Computed values

Q: What does r2SCAN give for La4O4Se2S [Amm2]?
A: The unit cell volume is 455.8 Å³ and the number of atoms in the cell is 22.